MgAu11 (Cmmm); r2SCAN; cell volume V (Z = 2) 418.8 Å³
NaLiRaSnSe4 (I-4); PET-MAD-S 1.6 (machine-learned potential); cell volume V 478.7 Å³; number of formula units Z 2
Gd₃Ni₈Sn₄ (P6₃mc); r2SCAN; cell volume V (30 atoms) 506.7 Å³
Sn3Ge5 (P-43m); LDA; cell volume V (8 atoms) 206.9 Å³
TaSiGe (P3₂12); LDA; cell volume V (9 atoms) 133.0 Å³
Ba2LaAlO5 (Fmmm); r2SCAN; cell volume V 1140 Å³; number of formula units Z 8; volume per atom 15.83 Å³
AlB₂N₃ (R32); rVV10; cell volume V (hexagonal axes) 393.7 Å³; number of atoms in the cell 36
Ni6Zn2C (P4/mmm); r2SCAN; cell volume V 95.49 Å³; number of atoms in the cell 9; volume per atom 10.61 Å³
In₇PAs₅Sb (R3m); PET-OMAD-S (machine-learned potential); cell volume V (hexagonal axes, Z = 3) 1205 Å³
NaIn3S5 (Pbam); r2SCAN; cell volume V (36 atoms) 775.4 Å³
LaMg₅ (Cmmm); r2SCAN; cell volume V (Z = 2) 310.2 Å³
YThPaAs₄ (I2₁2₁2₁); r²SCAN+rVV10; cell volume V (Z = 4) 653.5 Å³; volume per atom 23.34 Å³
ordered Sc₂In₀.₅Al₀.₅ (P6̄m2); LAK; cell volume V 137.3 Å³; number of atoms in the cell 6
CoAl₃O₆ (R3); r2SCAN; cell volume V (hexagonal axes) 255.3 Å³; number of atoms in the cell 30
Ta₄Ge₃P (R3̄m); r2SCAN; cell volume V (hexagonal axes, 24 atoms) 418.0 Å³
ZrNbMoN5 (P21/c); r2SCAN; cell volume V (32 atoms) 426.9 Å³